First-principles data

HSE06 with r2SCAN's spin-orbit shift predicts that Mo0.75W0.25Se2 on HfSSe has a computed lower sheet's gap of 1.41 eV and a computed upper sheet's gap of 1.78 eV.
HSE06 with r2SCAN's spin-orbit shift predicts that the GeBi2Te4/In2Se3-tet vdW heterojunction has a computed lower sheet's gap of 1.50 eV.
HSE06 with r2SCAN's spin-orbit shift gives PtSeTe on BiOBr (remark: unreliable, as it has next to no gap) a computed lower sheet's gap of 3.08 eV and a computed upper sheet's gap of 1.13 eV.
HSE06 with r2SCAN's spin-orbit shift predicts that the WTe2/TiNBr vdW heterojunction (remark: unreliable, as it has next to no gap) has a computed lower sheet's gap of 1.597 eV and a computed upper sheet's gap of 1.139 eV.
HSE06 with r2SCAN's spin-orbit shift gives Sb2Te2Se on MoSi2N4 a computed lower sheet's gap of 2.40 eV and a computed upper sheet's gap of 0.762 eV.
HSE06 with r2SCAN's spin-orbit shift gives the LaOBr/ZrSeS vdW heterojunction a computed lower sheet's gap of 1.38 eV and a computed upper sheet's gap of 5.54 eV.
HSE06 with r2SCAN's spin-orbit shift predicts that PtSe2 on ZrNCl has a computed lower sheet's gap of 2.88 eV and a computed upper sheet's gap of 1.74 eV.
HSE06 with r2SCAN's spin-orbit shift predicts that Bi2Te2Se on antimonene (remark: unreliable, as it has next to no gap) has a computed lower sheet's gap of 1.47 eV.
HSE06 with r2SCAN's spin-orbit shift gives the PtTeS/BiOI vdW heterojunction a computed lower sheet's gap of 2.01 eV and a computed upper sheet's gap of 1.23 eV.
HSE06 with r2SCAN's spin-orbit shift gives the CaFI/ZrSe2 vdW heterojunction a computed lower sheet's gap of 1.08 eV and a computed upper sheet's gap of 5.25 eV.
HSE06 with r2SCAN's spin-orbit shift gives the WSe2/HfNCl vdW heterojunction a computed lower sheet's gap of 3.37 eV and a computed upper sheet's gap of 1.72 eV.
HSE06 with r2SCAN's spin-orbit shift predicts that GaSe on PdSe2 has a computed lower sheet's gap of 2.252 eV and a computed upper sheet's gap of 2.983 eV.